DFT results

Within r2SCAN meta-GGA, Hf₂TaAl [P4/mmm, tetragonal] is found to have an interband ε2 (0.5 eV) of 50, an interband ε2 (0.75 eV) of 43, an interband ε2 (1 eV) of 42, an interband ε2 (1.25 eV) of 34, an interband ε2 (1.5 eV) of 31 and an interband ε2 (2 eV) of 21.
Pm-3m Mg3NF3(100) on I4/mmm Ca4Bi2O(001) was studied in r²SCAN+rVV10, where its work of separation equals 0.612 J/m², its shortest distance across equals 2.40 Å and its interface dipole equals -1.48 eV.
Within r²SCAN+U, AlCrUO₆ [P3̄1c, trigonal] is found to have an electron mass (along c) of 43 m_e.
BiSbSTe₂ [P2/m, monoclinic] was studied in r²SCAN+D3(BJ), where its electron effective mass equals 0.10 m_e.
AgIn5O8 [F-43m] was studied in r2SCAN meta-GGA, where its interband ε2 (0.5 eV) equals 5.4, its interband ε2 (0.75 eV) equals 1.7, its interband ε2 (1 eV) equals 0.95, its interband ε2 (1.25 eV) equals 0.65, its interband ε2 (1.5 eV) equals 0.50 and its interband ε2 (2 eV) equals 0.32.
Nb₂VIr [P4₂/mmc, tetragonal] was studied in r2SCAN meta-GGA, where its states at the Fermi level per eV per atom of its element (Nb 4d) equals 0.50, its states at the Fermi level per eV per atom of its element (V 3d) equals 1.08 and its states at the Fermi level per eV per atom of its element (Ir 5d) equals 0.38.
Ti₆Al₂N [I4/mmm, tetragonal] was studied in r2SCAN meta-GGA, where its field gradient Vzz (Al) equals -0.02 ×10²¹ V/m², its field gradient Vzz (N) equals 0.33 ×10²¹ V/m², its field gradient's asymmetry (N) equals 0.00, its quadrupole coupling size (N) equals 0.161 MHz and its highest NQR line (N) equals 0.121 MHz.
Within HSE06+BSE, BaTaSbO₆ [P312, trigonal] is found to have a binding energy of the lowest direct exciton of 0.678 eV and a refractive index at 589 nm with excitons of 2.043.